Calculated properties

Within r²SCAN, L12 CoPt3 is found to have a mean linear thermal expansion (100 K) of 7.1 ppm/K, a mean linear thermal expansion (200 K) of 9.1 ppm/K, a mean linear thermal expansion (300 K) of 9.5 ppm/K, a mean linear thermal expansion (400 K) of 9.7 ppm/K, a mean linear thermal expansion (500 K) of 9.8 ppm/K and a mean linear thermal expansion (700 K) of 9.9 ppm/K. Within r²SCAN, NiCu3 [Pnma] is found to have a bulk modulus of 179 GPa. Within r²SCAN, SrNb2O6 [C2/m] is found to have an elastic constant (C11) of 139 GPa, an elastic constant (C12) of 76.8 GPa, an elastic constant (C13) of 70.3 GPa, an elastic constant (C22) of 237 GPa, an elastic constant (C23) of 51.2 GPa and an elastic constant (C33) of 129 GPa. Within r²SCAN, Zr3Ni2RhGa3 [P-62m, no. 189] is found to have an interband ε2 (3 eV) of 19 and an interband ε2 (5 eV) of 9.5. Within r²SCAN, the Mg2InTaO6 (11-20) surface [R3, no. 146] (top layer O, then 2 O and, on the other side, top layer 2 O, then O) is found to have a mean surface energy of 1.58 J/m², a filled surface states above valence top of 0.82 eV, an empty surface states below conduction bottom of 0.43 eV and a mean tensile surface stress averaged over directions of 1.0 N/m. Within r²SCAN, LaTi4Se8 [C2] is found to have a formation energy of -1.52 eV per atom. Within PBEsol, zircon-type ZrSiO4 is found to have a shear modulus of 101 GPa and a Young's modulus of 264 GPa. When it is measured, the shear modulus is 109 GPa (zircon, single crystal, 298 K, isotropic average, nonmetamict) and the Young's modulus is 206 GPa (zircon). Pt5Al2O4 [P-3m1, no. 164] was studied in r²SCAN, where its volume equals 11.9 Å³ per atom. Co3Ni2Ir3 [C2/m, no. 12] was studied in r²SCAN, where its log moment slope with log volume equals 1.95 and its hydrostatic bulk modulus equals 222 GPa. Within HSE06, Sr2YInTe5 [Cmc21] is found to have a calculated band gap of 1.59 eV. B2 PdBe was studied in r²SCAN, where its absorption of a small sphere in water (400 to 700 nm) equals 26 μm²/μm³ and its absorption of a small sphere in water (700 to 1350 nm) equals 4.7 μm²/μm³. Within r2SCAN shifted to the HSE06 gap, YScO3 [Pnma, no. 62] is found to have an onset of direct absorption at 1 per μm of 6.43 eV, a calculated onset above band gap of 0.10 eV, an onset of direct absorption at 10 per μm of 6.70 eV, a direct absorption at 589 nm of 0.00 per μm and an efficiency of an ideal solar cell 0.5 μm thick by direct absorption of 0.0 %. TaNi6In [P4/mmm, no. 123] was studied in r²SCAN, where its ratio of the second-greatest to the greatest of the three principal plasma energies equals 1, its share of sunlight that a flat surface absorbs equals 35 %, its transmittance of daylight through a film 10 nm thick equals 18 %, its plasmonic quality −ε1/ε2 at 633 nm equals 0.41, its reflectance at 633 nm equals 68 % and its contrast of the reflectance between polarisations at 633 nm equals 5 points. Within r²SCAN, Zr6RhS2 [Pnnm, no. 58] is found to have a formation energy of -1.04 eV per atom. Within r²SCAN, Ni8BAs2 [C2/m] is found to have a mean Bader charge (Ni) of 0.08 e, a mean Bader charge (B) of -0.19 e and a mean Bader charge (As) of -0.22 e. Within r²SCAN, Sm2Rh3Ge [R-3m] is found to have a bulk modulus of 144 GPa.